Simulation summary

w-BN in P63mc / PET-OMAD-S+D3(BJ) (machine-learned potential) / volume of the unit cell (Z = 2) 23.25 Å³ / volume per atom 5.811 Å³
Mg₅Se₇Zn₂ in #71 / r2SCAN meta-GGA / unit cell volume (Z = 2) 558.7 Å³ / volume per atom 19.95 Å³
AgLuSi in #189 / MACE-MPA-0 (machine-learned potential) / cell volume V 172.6 Å³ / number of formula units Z 3 / volume per atom 19.17 Å³
Ga₂Ni₄Sr in #140 / r2SCAN meta-GGA / unit cell volume (28 atoms) 417.6 Å³